First-principles data

When NaFe2F6 [P312] is calculated with r²SCAN+U (remark: the magnetic order is undecided), the largest local moment is 4.08 μB, the spontaneous magnetization is 0.90 T and the FM stabilisation energy against the most favourable competing order is 0.0 meV per magnetic atom.

We ran DFT-r2SCAN on CoCu4 [R-3m] and found that its largest local moment is 1.96 μB, its spontaneous magnetization is 0.37 T, its absolute value of the spin polarization at E_F is 31 % and its FM stabilisation energy against the most favourable competing order is 4 meV per magnetic atom.